Computed values

DFT (r2SCAN) gives monoclinic RhPdSn₆ [C2/m, no. 12] a Rh 4d orbital occupancy per atom of 8.5, an occupied Rh 4d band center relative to the Fermi level of -2.82 eV, a Pd 4d orbital occupancy per atom of 9.3, an occupied Pd 4d band center relative to the Fermi level of -3.89 eV, a Sn 5s orbital occupancy per atom of 1.5 and an occupied Sn 5s band center relative to the Fermi level of -7.38 eV.
DFT (r2SCAN) gives Pd3GaSn [P21/m] a formation energy per atom of -0.51 eV/atom.